Computed values

HSE06+D3 predicts that CuIn2PSe2 in I-4m2 has a magnetic moment of 0.0 μ_B/atom.